First-principles data

TaZr (P4/nmm, no. 129) was studied in DFT-r2SCAN, where its absorption of a small sphere in water (400 to 700 nm) equals 18 μm²/μm³ and its absorption of a small sphere in water (700 to 1350 nm) equals 3.8 μm²/μm³.

Within DFT-r2SCAN, BaMg2Ir (Cmcm) is found to have an absorption of a small sphere in water (400 to 700 nm) of 20 μm²/μm³ and an absorption of a small sphere in water (700 to 1350 nm) of 6.7 μm²/μm³.

Al9Ag6La2 (P6/mmm, no. 191) was studied in DFT-r2SCAN, where its absorption of a small sphere in water (400 to 700 nm) equals 17 μm²/μm³ and its absorption of a small sphere in water (700 to 1350 nm) equals 4.7 μm²/μm³.

Within DFT-r2SCAN, La2Cu3InGe4 (P-4m2) is found to have an absorption of a small sphere in water (400 to 700 nm) of 13 μm²/μm³ and an absorption of a small sphere in water (700 to 1350 nm) of 4.9 μm²/μm³.

Sn4PdY2 (Amm2, no. 38) was studied in DFT-r2SCAN, where its absorption of a small sphere in water (400 to 700 nm) equals 14 μm²/μm³ and its absorption of a small sphere in water (700 to 1350 nm) equals 4.9 μm²/μm³.

Within DFT-r2SCAN, ordered Zr0.5Ti1.5Fe (P4/mmm, no. 123) is found to have an absorption of a small sphere in water (400 to 700 nm) of 12 μm²/μm³ and an absorption of a small sphere in water (700 to 1350 nm) of 4.6 μm²/μm³.

ordered LaSb0.5P0.5 (R-3m, no. 166) was studied in r2SCAN+rVV10, where its absorption of a small sphere in water (400 to 700 nm) equals 11 μm²/μm³ and its absorption of a small sphere in water (700 to 1350 nm) equals 5.5 μm²/μm³.

Within DFT-r2SCAN, Pt6MgSc5 (Immm, no. 71) is found to have an absorption of a small sphere in water (400 to 700 nm) of 35 μm²/μm³ and an absorption of a small sphere in water (700 to 1350 nm) of 3.7 μm²/μm³.

HfRh2Al5 (I4/mmm) was studied in DFT-r2SCAN, where its absorption of a small sphere in water (400 to 700 nm) equals 13 μm²/μm³ and its absorption of a small sphere in water (700 to 1350 nm) equals 4.7 μm²/μm³.

Hf2Ti3TaN6 (C2/m) was studied in DFT-r2SCAN, where its absorption of a small sphere in water (400 to 700 nm) equals 49 μm²/μm³ and its absorption of a small sphere in water (700 to 1350 nm) equals 1.5 μm²/μm³.

Within DFT-r2SCAN, MoWSc2C3 (Cm, no. 8) is found to have an absorption of a small sphere in water (400 to 700 nm) of 16 μm²/μm³ and an absorption of a small sphere in water (700 to 1350 nm) of 5.9 μm²/μm³.

Pt5Pd5Mg2 (C2/m, no. 12) was studied in DFT-r2SCAN, where its absorption of a small sphere in water (400 to 700 nm) equals 16 μm²/μm³ and its absorption of a small sphere in water (700 to 1350 nm) equals 3.2 μm²/μm³.

Sn4Ag4Y3 (Immm, no. 71) was studied in DFT-r2SCAN, where its absorption of a small sphere in water (400 to 700 nm) equals 12 μm²/μm³ and its absorption of a small sphere in water (700 to 1350 nm) equals 5.0 μm²/μm³.

Sc6AsN2S3 (C2/m) was studied in DFT-r2SCAN, where its absorption of a small sphere in water (400 to 700 nm) equals 15 μm²/μm³ and its absorption of a small sphere in water (700 to 1350 nm) equals 15 μm²/μm³.

Within DFT-r2SCAN, TiZrGe (P-62m, no. 189) is found to have an absorption of a small sphere in water (400 to 700 nm) of 15 μm²/μm³ and an absorption of a small sphere in water (700 to 1350 nm) of 3.9 μm²/μm³.

Within DFT-r2SCAN, Al9Pt2Ca (I41/amd, no. 141) is found to have an absorption of a small sphere in water (400 to 700 nm) of 11 μm²/μm³ and an absorption of a small sphere in water (700 to 1350 nm) of 2.9 μm²/μm³.

Within DFT-r2SCAN, Ti3CuZn2 (P4/mmm) is found to have an absorption of a small sphere in water (400 to 700 nm) of 16 μm²/μm³ and an absorption of a small sphere in water (700 to 1350 nm) of 6.9 μm²/μm³.

Within DFT-r2SCAN, Rh2GaB2 (I4/mmm) is found to have an absorption of a small sphere in water (400 to 700 nm) of 12 μm²/μm³ and an absorption of a small sphere in water (700 to 1350 nm) of 9.4 μm²/μm³.

Within r2SCAN+rVV10, Bi2Sn3In4 (C2/m, no. 12) is found to have an absorption of a small sphere in water (400 to 700 nm) of 7.4 μm²/μm³ and an absorption of a small sphere in water (700 to 1350 nm) of 1.8 μm²/μm³.

AuCoMn2 (P4/mmm, no. 123) was studied in DFT-r2SCAN, where its absorption of a small sphere in water (400 to 700 nm) equals 14 μm²/μm³ and its absorption of a small sphere in water (700 to 1350 nm) equals 5.5 μm²/μm³.

Pd7Zr (Fm-3m, no. 225) was studied in DFT-r2SCAN, where its absorption of a small sphere in water (400 to 700 nm) equals 16 μm²/μm³ and its absorption of a small sphere in water (700 to 1350 nm) equals 5.2 μm²/μm³.

VPt7 (I4/mmm) was studied in DFT-r2SCAN, where its absorption of a small sphere in water (400 to 700 nm) equals 10 μm²/μm³ and its absorption of a small sphere in water (700 to 1350 nm) equals 2.3 μm²/μm³.

Within DFT-r2SCAN, Zr2ScGe2 (P4/mbm, no. 127) is found to have an absorption of a small sphere in water (400 to 700 nm) of 14 μm²/μm³ and an absorption of a small sphere in water (700 to 1350 nm) of 5.5 μm²/μm³.

Hf2NbIn (P4/mmm) was studied in DFT-r2SCAN, where its absorption of a small sphere in water (400 to 700 nm) equals 11 μm²/μm³ and its absorption of a small sphere in water (700 to 1350 nm) equals 6.1 μm²/μm³.